Computed values

With r2SCAN+U, we obtain for Li2CuFeO4 [P2/m] a principal EFG component V_zz at the Cu site of -1.33 ×10²¹ V/m², an electric field gradient asymmetry η at the copper nucleus of 0.40, a Cu NQCC (absolute value) of 7.07 MHz, a highest Cu NQR frequency of 3.63 MHz, a principal EFG component V_zz at the Fe site of 1.23 ×10²¹ V/m² and an electric field gradient asymmetry η at the iron nucleus of 0.25. Calculations on TiSiGe [Fdd2] with LAK yield a density of states within about 0.2 eV of the Fermi energy of 0.337 states/eV per atom. With r2SCAN meta-GGA, we obtain for TaW2Si6 [C222] (remark: metallic, and in good metals electrons carry most of the heat) a Wiedemann–Franz electronic thermal conductivity at 300 K of 19 W/m·K, a ratio of bulk to shear moduli (K/G) of 1.32, a longitudinal sound velocity v_L of 6.80 km/s, a transverse wave speed c_T of 4.18 km/s, a mean sound speed of 4.61 km/s, a T_Debye of 574 K and a theoretical minimum κ_L of 1.5 W/m·K. With r2SCAN+U shifted to the HSE06 gap, we obtain for Fr6NiSi2O8 [P-1] an optical absorption edge at 1 μm⁻¹ (direct transitions only) of 4.11 eV, a calculated absorption onset relative to the band gap of 0.57 eV, an optical absorption edge at 10 μm⁻¹ (direct transitions only) of 5.07 eV, a 589 nm absorption coefficient due to k-conserving transitions of 0.00 per μm and an ideal solar cell efficiency η (thickness L = 0.5 μm, direct absorption) of 0.1 %.